{"formula": "La₂Fe₂O₃S₂", "sg": "I4/mmm", "case": "at 300 kelvin", "xc": "r2SCAN", "phonon frequency below which 50% of the heat is carried for a grain size of 100 nm [1/cm]": 104, "phonon frequency below which 90% of the heat is carried for a grain size of 100 nm [1/cm]": 377}
{"formula": "potassium aluminum bromide (KAlBr₄)", "sg": "Pnna", "case": "at 300 kelvin", "xc": "r²SCAN+rVV10", "phonon frequency below which 50% of the heat is carried for a grain size of 100 nm [1/cm]": 24, "phonon frequency below which 90% of the heat is carried for a grain size of 100 nm [1/cm]": 377}